Computed values

Zr3Mn2GaN (Fd-3m, No. 227), double counting: fixed, bands: r2scan, kelvin: 600
functional: r2SCAN+DMFT at 600 K with a fixed double counting
magnetic ions' share of the states at the poorer edge of the gap by DMFT, taken as 0 if there is no gap or a wide band sets it: 0.00 %

LiScCo2Pd2Sn2 (P4mm), double counting: fixed, bands: pbesol, kelvin: 600
functional: PBEsol+DMFT at 600 K with a fixed double counting
magnetic ions' share of the states at the poorer edge of the gap by DMFT, taken as 0 if there is no gap or a wide band sets it: 0.00 %

ZrNbFe4Sn2 (P4/mmm, No. 123), double counting: fixed, bands: r2scan, kelvin: 600
functional: r2SCAN+DMFT at 600 K with a fixed double counting
magnetic ions' share of the states at the poorer edge of the gap by DMFT, taken as 0 if there is no gap or a wide band sets it: 0.00 %

Nb3Co2Si (Fd-3m, No. 227)
functional: PBEsol+DMFT at 600 K with a fixed double counting
magnetic ions' share of the states at the poorer edge of the gap by DMFT, taken as 0 if there is no gap or a wide band sets it: 0.00 %

MnCoAl2 (P4/mmm, No. 123)
functional: PBEsol+DMFT at 600 K with a fixed double counting
magnetic ions' share of the states at the poorer edge of the gap by DMFT, taken as 0 if there is no gap or a wide band sets it: 0.00 %

Na4PbTi3(CN2)8 (R-3m, No. 166), double counting: fixed, bands: pbesol, kelvin: 600
functional: PBEsol+DMFT at 600 K with a fixed double counting
magnetic ions' share of the states at the poorer edge of the gap by DMFT, taken as 0 if there is no gap or a wide band sets it: 0.00 %

K3SrNb2Mo2O12 (Fdd2, No. 43), double counting: following, bands: pbesol, kelvin: 600
functional: PBEsol+DMFT at 600 K
magnetic ions' share of the states at the poorer edge of the gap by DMFT, taken as 0 if there is no gap or a wide band sets it: 0.00 %

Ac2CoN2 (I4/mmm), double counting: following, bands: r2scan, kelvin: 600
functional: r2SCAN+DMFT at 600 K
magnetic ions' share of the states at the poorer edge of the gap by DMFT, taken as 0 if there is no gap or a wide band sets it: 0.00 %

MnIr (P-6m2, No. 187), double counting: fixed, bands: r2scan, kelvin: 600
functional: r2SCAN+DMFT at 600 K with a fixed double counting
magnetic ions' share of the states at the poorer edge of the gap by DMFT, taken as 0 if there is no gap or a wide band sets it: 0.00 %

Co2B (I4/mcm)
functional: r2SCAN+DMFT at 600 K with a fixed double counting
magnetic ions' share of the states at the poorer edge of the gap by DMFT, taken as 0 if there is no gap or a wide band sets it: 0.00 %

MnFe2Ga3 (Cmmm, No. 65)
functional: PBEsol+DMFT at 600 K with a fixed double counting
magnetic ions' share of the states at the poorer edge of the gap by DMFT, taken as 0 if there is no gap or a wide band sets it: 0.00 %

LuMnAl2 (Cmcm), double counting: fixed, bands: pbesol, kelvin: 600
functional: PBEsol+DMFT at 600 K with a fixed double counting
magnetic ions' share of the states at the poorer edge of the gap by DMFT, taken as 0 if there is no gap or a wide band sets it: 0.00 %

CaCoNi2 (R-3m), double counting: fixed, bands: pbesol, kelvin: 600
functional: PBEsol+DMFT at 600 K with a fixed double counting
magnetic ions' share of the states at the poorer edge of the gap by DMFT, taken as 0 if there is no gap or a wide band sets it: 0.00 %

ZrMn4P2 (P4_2/mnm, No. 136)
functional: PBEsol+DMFT at 600 K with a fixed double counting
magnetic ions' share of the states at the poorer edge of the gap by DMFT, taken as 0 if there is no gap or a wide band sets it: 0.00 %

Co5Al4Ge (P4/mmm)
functional: r2SCAN+DMFT at 600 K with a fixed double counting
magnetic ions' share of the states at the poorer edge of the gap by DMFT, taken as 0 if there is no gap or a wide band sets it: 0.00 %

KSbO3-type Bi3Ir3O11, double counting: following, bands: r2scan, kelvin: 600
functional: r2SCAN+DMFT at 600 K with no U on the anions
magnetic ions' share of the states at the poorer edge of the gap by DMFT, taken as 0 if there is no gap or a wide band sets it: 0.00 %

Ti15Mn8Co8Ga (F-43m, No. 216), double counting: fixed, bands: pbesol, kelvin: 600
functional: PBEsol+DMFT at 600 K with a fixed double counting
magnetic ions' share of the states at the poorer edge of the gap by DMFT, taken as 0 if there is no gap or a wide band sets it: 0.00 %

Fe2CoAl (Immm)
functional: r2SCAN+DMFT at 600 K with a fixed double counting
magnetic ions' share of the states at the poorer edge of the gap by DMFT, taken as 0 if there is no gap or a wide band sets it: 0.00 %
mean lasting moment of the Fe atoms by DMFT: 1.71 μB

Fe2CoAl4 (I4/mmm)
functional: r2SCAN+DMFT at 600 K with a fixed double counting
magnetic ions' share of the states at the poorer edge of the gap by DMFT, taken as 0 if there is no gap or a wide band sets it: 0.00 %
mean lasting moment of the Fe atoms by DMFT: 0.37 μB

Hf3Co2Pd13Sn2 (C2/m, No. 12), double counting: fixed, bands: pbesol, kelvin: 600
functional: PBEsol+DMFT at 600 K with a fixed double counting
magnetic ions' share of the states at the poorer edge of the gap by DMFT, taken as 0 if there is no gap or a wide band sets it: 0.00 %

vanadium(IV) telluride (VTe2) (P-3m1, No. 164)
functional: PBEsol+DMFT at 600 K with a fixed double counting
magnetic ions' share of the states at the poorer edge of the gap by DMFT, taken as 0 if there is no gap or a wide band sets it: 0.00 %